Task: estimate the HISS+SOC result for the (110) surface of post-perovskite MgGeO3 (Cmcm) (5.4 Å film).
Answer: E<sub>vac</sub> − E<sub>VBM</sub> 7.80 eV

Task: estimate the r2SCAN meta-GGA result for BaPF (Cmcm).
Answer: Ba-5d N(E<sub>F</sub>) per eV per Ba atom 0.11, P-3p N(E<sub>F</sub>) per eV per P atom 0.39 and F-2p N(E<sub>F</sub>) per eV per F atom 0.007

Task: estimate the r²SCAN+rVV10 result for rhombohedral ThCe<sub>3</sub>Na<sub>3</sub>S<sub>8</sub> (No. 166).
Answer: E_above_hull 43 meV/atom, atomisation energy per atom 5.24 eV/atom, crystallographic density D<sub>x</sub> 4.14 g/cm³ and formation energy E<sub>f</sub> calculated with spin–orbit coupling (SOC) -2.083 eV/atom

Q: What does r²SCAN + spin-orbit coupling give for triclinic WBa<sub>2</sub>N<sub>3</sub> (No. 2)?
A: The SOC-corrected r2SCAN band gap is 0.79 eV.

Q: What does r2SCAN meta-GGA give for tetragonal Zn<sub>4</sub>Ni<sub>3</sub>Mg (No. 123)?
A: The reflectance at 450 nm is 46 %, the reflectance at 550 nm is 44 %, the reflectance at 633 nm is 52 % and the reflectance at 650 nm is 54 %.

Q: What does r2SCAN meta-GGA give for monoclinic InZnIrCa (No. 12)?
A: The V<sub>zz</sub> at the Ca nucleus is -3.63 ×10²¹ V/m², the EFG asymmetry (Ca) is 0.87, the absolute value of eQV_zz/h at the calcium nucleus is 3.58 MHz, the highest ν<sub>NQR</sub>(Ca) is 0.704 MHz, the V<sub>zz</sub> at the Zn nucleus is 6.46 ×10²¹ V/m² and the EFG asymmetry (Zn) is 0.10.

Q: What does r2SCAN meta-GGA give for tetragonal ordered SrZn<sub>2</sub>In<sub>1.5</sub>Ga<sub>0.5</sub> (No. 115)?
A: The σ<sub>abs</sub>/V for a small spherical nanoparticle in water at λ = 400–700 nm is 16 μm²/μm³ and the σ<sub>abs</sub>/V for a small spherical nanoparticle in water at λ = 700–1350 nm is 6.0 μm²/μm³.

Q: What does r²SCAN with HSE06 band edges give for O<sub>N</sub> in β-Li<sub>3</sub>BN<sub>2</sub> (4e site (0.49, 0.2, 0.13))?
A: The trap level E<sub>t</sub> − E<sub>v</sub> (+1/0) is 3.36 eV, the trap depth E<sub>c</sub> − E<sub>t</sub> (+1/0) is 1.34 eV, the trap level E<sub>t</sub> − E<sub>v</sub> (0/-1) is 3.68 eV and the trap depth E<sub>c</sub> − E<sub>t</sub> (0/-1) is 1.02 eV.

Task: estimate the r²SCAN+rVV10 with HSE06 band edges result for the Cu<sub>3</sub>VSe<sub>4</sub>(110)/CdZnTe<sub>2</sub>(100) [zincblende (110)] heterojunction.
Answer: valence band discontinuity ΔE<sub>v</sub> (positive if higher in Cu<sub>3</sub>VSe<sub>4</sub>) -0.05 eV and conduction band discontinuity ΔE<sub>c</sub> (positive if higher in Cu<sub>3</sub>VSe<sub>4</sub>) 0.11 eV

Q: What does r²SCAN+U give for orthorhombic CrLi<sub>5</sub>F<sub>8</sub> (No. 65)?
A: The V<sub>zz</sub> at the Cr nucleus is -1.11 ×10²¹ V/m², the EFG asymmetry (Cr) is 0.80, the absolute value of eQV_zz/h at the chromium nucleus is 4.03 MHz and the highest ν<sub>NQR</sub>(Cr) is 2.22 MHz.

Q: What does r²SCAN with HSE06 band edges give for O<sub>F</sub> in monoclinic WBaTeO<sub>5</sub>F<sub>2</sub> (No. 14) (4e site (0.42, 0.03, 0.6))?
A: The zero-phonon line for electron capture in charge state 0 is 3.18 eV, the structural relaxation energy after a defect of charge 0 captures an electron is 1.76 eV, the ⟨ħω⟩ (e⁻ capture, initial q = 0) is 44 meV, the Huang–Rhys factor S (lower bound, electron capture, q = 0) is 39.7, the classical ΔE<sub>b</sub> for nonradiative electron capture at charge 0 is 0.29 eV and the emission maximum assuming radiative electron capture by a center of charge 0 is 1.42 eV.

Q: What does r²SCAN+rVV10 give for monoclinic C<sub>19</sub>H<sub>18</sub>N<sub>2</sub>O (No. 9)?
A: The N 2p electron count per atom (filled states) is 3.6 and the nitrogen 2p band centre (filled states only, valence band top at zero) is -5.94 eV.

Q: What does HSE06 hybrid DFT give for H<sub>i</sub> in monoclinic ScCa<sub>2</sub>SbO<sub>6</sub> (No. 14)?
A: The trap level E<sub>t</sub> − E<sub>v</sub> (+1/-1) is 4.74 eV and the trap depth E<sub>c</sub> − E<sub>t</sub> (+1/-1) is 1.05 eV.

Task: estimate the r2SCAN meta-GGA result for hexagonal Al<sub>3</sub>NiY<sub>3</sub>Si<sub>2</sub> (No. 189).
Answer: reflection dip wavelength λ<sub>dip</sub> 580 nm and reflectance at the dip minimum 48 %

Task: estimate the r²SCAN+rVV10 with HSE06 band edges result for the ZnSe(110)/WS<sub>2</sub>(0001) heterojunction.
Answer: valence band discontinuity ΔE<sub>v</sub> (positive if higher in ZnSe) -0.702 eV and conduction band discontinuity ΔE<sub>c</sub> (positive if higher in ZnSe) 0.136 eV

Task: estimate the r2SCAN meta-GGA result for cubic PbRuTaLi (No. 216).
Answer: mean κ<sub>lat</sub> (T = 300 K) 7.787 W/(m·K) and mean κ<sub>lat</sub> of the monoisotopic crystal at T = 300 K 7.849 W/(m·K)

Task: estimate the HSE06 + spin-orbit coupling result for electrons in Ag2HgSI2 (Cmc21).
Answer: maximum S²σ/τ at 300 K 2.1 ×10¹⁰ W/(m K² s), maximum S²σ/τ at 600 K 5.8 ×10¹⁰ W/(m K² s) and maximum S²σ/τ at 900 K 10 ×10¹⁰ W/(m K² s)

Q: What does DFT-LDA give for tetragonal IrNaRb<sub>2</sub>Cl<sub>6</sub> (No. 87) (remark: without LO-TO splitting)?
A: The highest-frequency Γ mode without LO–TO splitting is 358 cm^-1.

Q: What does r²SCAN+rVV10 give for monoclinic PdGa₂I₈ (C2/m, monoclinic)?
A: The average Bader volume of Pd is 20.2 Å3, the average Bader volume of Ga is 15.6 Å3 and the average Bader volume of I is 46.9 Å3.

Task: estimate the r2SCAN meta-GGA result for orthorhombic Pt<sub>3</sub>PdSi<sub>2</sub> (No. 26).
Answer: ε<sub>2</sub>^inter(3 eV) 14 and ε<sub>2</sub>^inter(5 eV) 8.4

Task: estimate the r2SCAN meta-GGA result for cubic Ga<sub>2</sub>Pd (No. 225).
Answer: reflectance at 450 nm 48 %, reflectance at 550 nm 64 %, reflectance at 633 nm 79 % and reflectance at 650 nm 81 %

Task: estimate the r2SCAN meta-GGA result for CaAg4In8 (I4/mmm).
Answer: minimum Ag–In interatomic distance 2.93 Å and minimum Ca–In interatomic distance 3.46 Å

Task: estimate the r²SCAN with HSE06 band edges result for Nd<sub>Sr</sub> in rhombohedral NiSrF<sub>6</sub> (No. 166) (remark: further charges may be stable).
Answer: zero-phonon line for hole capture in charge state 0 2.29 eV, Franck-Condon shift d<sub>FC</sub> for capture of a hole by a center of charge 0 1.07 eV, average phonon energy for hole capture in charge state 0 46 meV, lower limit of the Huang-Rhys parameter for hole capture at q = 0 23.4, classical barrier height E<sub>b</sub> for nonradiative h⁺ capture at q = 0 0.35 eV and photoluminescence peak energy for radiative recombination of a valence-band hole with the defect in charge state 0 1.22 eV

Task: estimate the r²SCAN+rVV10 result for monoclinic ZrSbS<sub>4</sub> (No. 12).
Answer: reflectance at 450 nm 24 %, reflectance at 550 nm 36 %, reflectance at 633 nm 32 % and reflectance at 650 nm 31 %